Q: What does r2SCAN meta-GGA give for cubic Be3N2 in Ia-3?
A: The wavenumber of the lowest optical phonon at the Γ point is 399 cm⁻¹ and the maximum phonon frequency ω_max at the Gamma point (no NAC) is 1006 cm⁻¹.